{"formula": "Ga2Ag2LaMg", "sg": "P-3m1", "xc": "r²SCAN+D3(BJ)", "unit cell volume [Å³]": 124.1, "number of atoms in the cell": 6}
{"formula": "GaSb", "sg": "P42/mnm", "xc": "DFT-r2SCAN", "unit cell volume (Z = 4) [Å³]": 244.3}
{"formula": "TiSiO4", "sg": "Cmmm", "xc": "DFT-PBE", "unit-cell volume (Z = 2) [Å³]": 112.7}
{"formula": "Na2MoO4", "sg": "Fd-3m", "xc": "DFT (LDA)", "unit cell volume (Z = 8) [Å³]": 706.7, "volume per atom [Å³]": 12.62}
{"formula": "Nb2Ta2NaO6", "sg": "P4/mmm", "xc": "r²SCAN+rVV10", "unit cell volume [Å³]": 137.6, "number of formula units Z": 1}
{"formula": "Si6C4SnGe", "sg": "Cm", "xc": "PET-MAD-S 1.6 (machine-learned potential)", "unit cell volume [Å³]": 354.7, "number of formula units Z": 2}
{"formula": "RhHfP", "sg": "Pnma", "xc": "r²SCAN+SOC", "unit cell volume (12 atoms) [Å³]": 179.1, "volume per atom [Å³]": 14.93}
{"formula": "ZnCd4S4Te", "sg": "I-4m2", "xc": "Stillinger-Weber (force field)", "volume of the conventional unit cell (20 atoms) [Å³]": 505.8}
{"formula": "Ga2PSb", "sg": "R3m", "xc": "DFT-HSE06", "unit cell volume (hexagonal axes) [Å³]": 587.8, "number of atoms in the cell": 24, "volume per atom [Å³]": 24.49}
{"formula": "Al2CaSb2O7", "sg": "R32", "xc": "DFT-HSE06", "cell volume (hexagonal axes) [Å³]": 550.4, "number of atoms in the cell": 36, "volume per atom [Å³]": 15.29}
{"formula": "AgRu3Ti4", "sg": "Fmmm", "xc": "DFT-r2SCAN", "unit-cell volume [Å³]": 963.8, "number of atoms in the cell": 64}
{"formula": "Zn4Au3Cu2", "sg": "C2/m", "xc": "DFT-r2SCAN", "volume of the conventional unit cell [Å³]": 261.5, "number of formula units Z": 2}
{"formula": "Ga2AlInP4", "sg": "Amm2", "xc": "PET-OMAD-S (machine-learned potential)", "volume of the unit cell [Å³]": 343.6, "number of atoms in the cell": 16}
{"formula": "NiCo7Fe8", "sg": "P4/mmm", "xc": "DFT-PBE", "unit cell volume (16 atoms) [Å³]": 184.3, "volume per atom [Å³]": 11.52}
{"formula": "Al4LiIr5", "sg": "P4/mmm", "xc": "PET-MAD-S 1.6 (machine-learned potential)", "volume of the conventional unit cell (Z = 1) [Å³]": 131.9, "volume per atom [Å³]": 13.19}
{"formula": "Hg4Cd2S5Te", "sg": "P3", "xc": "DFT-HSE06", "unit cell volume [Å³]": 327.8, "number of formula units Z": 1}
{"formula": "Ta2NbPC2", "sg": "Pm", "xc": "PET-OMAD-S (machine-learned potential)", "volume of the conventional unit cell (Z = 1) [Å³]": 82.23}
{"formula": "TiO2-II", "sg": "Pbcn", "xc": "rigid-ion Morse (force field)", "unit-cell volume [Å³]": 124.9, "number of formula units Z": 4}
{"formula": "Cu2ZrS3", "sg": "C2/m", "xc": "DFT-r2SCAN", "conventional cell volume [Å³]": 451.9, "number of formula units Z": 4}
{"formula": "FeNiSi4", "sg": "P4/mmm", "xc": "PET-OMat-S (machine-learned potential)", "cell volume V [Å³]": 78.10, "number of formula units Z": 1}
{"formula": "Pt6VTa", "sg": "Pmm2", "xc": "PET-OMAD-S (machine-learned potential)", "volume of the conventional unit cell (Z = 1) [Å³]": 119.0}
{"formula": "Sc2GaP", "sg": "R-3m", "xc": "DFT-HSE06", "volume of the unit cell (hexagonal axes, Z = 3) [Å³]": 242.1}
{"formula": "spinel Cr2CdS4", "sg": "Fd-3m", "xc": "DFT-PBE", "volume of the unit cell [Å³]": 1097, "number of atoms in the cell": 56}
{"formula": "Ga3SbN3As", "sg": "P3m1", "xc": "DFT-HSE06", "unit cell volume (Z = 1) [Å³]": 117.0}
{"formula": "AuCuSb4", "sg": "Fdd2", "xc": "SevenNet-0 (machine-learned potential)", "remark": "doubtful: it relaxed to a cell whose proportions differ from the given one's by over 8%", "cell volume [Å³]": 1196, "number of atoms in the cell": 48}
{"formula": "SnCdN2", "sg": "I41/amd", "xc": "mBEEF", "unit cell volume (16 atoms) [Å³]": 208.8, "volume per atom [Å³]": 13.05}
{"formula": "RbGeF3", "sg": "R3m", "xc": "DFT-r2SCAN", "volume of the conventional unit cell (hexagonal axes) [Å³]": 353.6, "number of formula units Z": 3, "volume per atom [Å³]": 23.57}
{"formula": "GaBF4", "sg": "I-42m", "xc": "DFT-r2SCAN", "cell volume V (Z = 2) [Å³]": 184.3}
{"formula": "AlGa5N6", "sg": "P3m1", "xc": "r²SCAN+rVV10", "cell volume [Å³]": 133.8, "number of atoms in the cell": 12}
{"formula": "PbCdSeTe", "sg": "P3m1", "xc": "DFT-PBE", "cell volume V [Å³]": 156.7, "number of formula units Z": 1}
{"formula": "AsTaO4", "sg": "Cmc21", "xc": "DFT-r2SCAN", "conventional cell volume [Å³]": 312.8, "number of formula units Z": 4}
{"formula": "Hf3Zr3ZnBi2", "sg": "P-62m", "xc": "DFT-r2SCAN", "unit cell volume (Z = 1) [Å³]": 200.4, "volume per atom [Å³]": 22.27}